With r2SCAN+U, we obtain for Ni2MoO6 (P-1) a unit cell volume of 211.9 Å³, a number of atoms in the cell of 18 and a volume per atom of 11.77 Å³.
Calculations on AuCu3-type LuPt3 with vdW-DF2 yield a unit cell volume of 75.16 Å³ and a number of formula units Z of 1.
Calculations on Zr4Cr4Si7 (I4/mmm, No. 139) with r²SCAN yield a unit cell volume (60 atoms) of 918.0 Å³ and a volume per atom of 15.30 Å³.
With r2SCAN+rVV10, we obtain for Sr3Si2As4 (C2/c, No. 15) a unit cell volume of 962.3 Å³ and a number of formula units Z of 4.
With r²SCAN, we obtain for ScMg15 (P-6m2, No. 187) a unit cell volume (16 atoms) of 364.0 Å³ and a volume per atom of 22.75 Å³.
Calculations on Ge3HfSn2S9 (Cmmm, No. 65) with PET-OMat-S (machine-learned potential) yield a unit cell volume (30 atoms) of 779.0 Å³ and a volume per atom of 25.97 Å³.
With PET-OMAD-S (machine-learned potential), we obtain for elpasolite Cs2NaScBr6 a unit cell volume of 1326 Å³ and a number of formula units Z of 4.
With HSEsol, we obtain for Hf2Zr4Ni5Ru (I4mm) a unit cell volume (Z = 2) of 382.3 Å³ and a volume per atom of 15.93 Å³.
Calculations on Rb2CuVS4 (Fddd) with RPBE yield a unit cell volume of 1963 Å³, a number of atoms in the cell of 64 and a volume per atom of 30.67 Å³.
Calculations on TiOsCu (P63/mmc, No. 194) with r²SCAN yield a unit cell volume (6 atoms) of 81.42 Å³ and a volume per atom of 13.57 Å³.
Calculations on FePd3 (I4/mmm, No. 139) with SevenNet-l3i5 (machine-learned potential) yield a unit cell volume (Z = 2) of 117.6 Å³ and a volume per atom of 14.70 Å³.
With r²SCAN, we obtain for Ru2AgCu3 (Amm2, No. 38) a unit cell volume of 160.6 Å³, a number of formula units Z of 2 and a volume per atom of 13.38 Å³.